First-principles data

Au₃Cu (Pmmn)
functional: HISS
unit cell volume: 130.5 Å³
number of formula units Z: 2

Hf₂GaC (R3m)
functional: PBEsol
cell volume (hexagonal axes): 191.4 Å³
number of atoms in the cell: 12
volume per atom: 15.95 Å³

1T-SiTe2 (P-3m1)
functional: LDA
cell volume (Z = 1): 80.68 Å³

NaZn₂GaTe₄ (I-42m)
functional: r2SCAN+rVV10
unit-cell volume (Z = 2): 491.2 Å³
volume per atom: 30.70 Å³

BaSr₂CdTe₄ (Cmmm)
functional: PBEsol
volume of the conventional unit cell: 562.8 Å³
number of atoms in the cell: 16
volume per atom: 35.18 Å³

RbRuO₃ (P6₃/mmc)
functional: r2SCAN
unit cell volume: 163.5 Å³
number of atoms in the cell: 10
volume per atom: 16.35 Å³

cadmium metagermanate (C2/c)
functional: HSE06
unit cell volume (40 atoms): 527.6 Å³

Na₂AuSb (Cmcm)
functional: PBE
cell volume (16 atoms): 422.7 Å³

BeP2 (I41/amd)
functional: HSE06
conventional cell volume (12 atoms): 186.4 Å³
volume per atom: 15.53 Å³

Au₂Cu₂In (C2/m)
functional: SevenNet-l3i5 (machine-learned potential)
unit cell volume (Z = 2): 164.8 Å³

NiSc₂O₄ (Cmc2₁)
functional: r2SCAN+U
unit cell volume: 292.6 Å³
number of atoms in the cell: 28

MgCd₂S₂Se (Imm2)
functional: LDA
cell volume (12 atoms): 292.9 Å³